Simulation summary

Task: estimate the PBE result for Mg3Au2In3 intermetallic (#123).
Answer: G-modulus 14 GPa and elastic modulus 37 GPa

Task: estimate the r²SCAN result for the zirconium iron antimonide Zr6FeSb2 (#189) (spin-paired calculation).
Answer: G-modulus 61.3 GPa and elastic modulus 157 GPa

Q: What does r2SCAN+rVV10 give for the vanadium iron ruthenium antimonide V3Fe2RuSb3 (#44)?
A: The G-modulus is 55 GPa and the elastic modulus is 141 GPa.

Q: What does r²SCAN give for the praseodymium palladium silicide PrPd6Si4 (#187)?
A: The G-modulus is 54 GPa and the elastic modulus is 147 GPa.

Q: What does r²SCAN give for AgAu3Sn (P21/m) (no spin)?
A: The G-modulus is 16 GPa and the elastic modulus is 44 GPa.

Task: estimate the r²SCAN result for BiTaO4 (Pnna).
Answer: G-modulus 49 GPa and elastic modulus 126 GPa

Q: What does r2SCAN+rVV10 give for the lead uranium oxide Pb3UO6 (#14)?
A: The G-modulus is 27 GPa and the elastic modulus is 73 GPa.

Q: What does PBE give for TmIn (Pm-3m)?
A: The G-modulus is 20.3 GPa and the elastic modulus is 54 GPa.

Task: estimate the r2SCAN+rVV10 result for Na2SiS3 (#9).
Answer: G-modulus 10 GPa and elastic modulus 26 GPa

Task: estimate the r²SCAN result for Y2CdS4 thiospinel.
Answer: G-modulus 24 GPa and elastic modulus 65 GPa

Task: estimate the r²SCAN result for the ytterbium copper silicide YbCu2Si2 (#139).
Answer: G-modulus 68.3 GPa and elastic modulus 170 GPa

Q: What does r2SCAN+rVV10 give for Tl2Pt3Se4 (Cmmm)?
A: The G-modulus is 18 GPa and the elastic modulus is 50.1 GPa.

Q: What does r2SCAN+rVV10 give for RuPo2 (#205)?
A: The G-modulus is 67 GPa and the elastic modulus is 166 GPa.

Q: What does r²SCAN give for HfRe intermetallic (#221)?
A: The G-modulus is 83 GPa and the elastic modulus is 222 GPa.

Task: estimate the r2SCAN+rVV10 result for CsTlPo2 (#140).
Answer: G-modulus 8 GPa and elastic modulus 21 GPa

Task: estimate the PBE result for CrVO4-type indium(III) phosphate (#63).
Answer: G-modulus 50 GPa and elastic modulus 127 GPa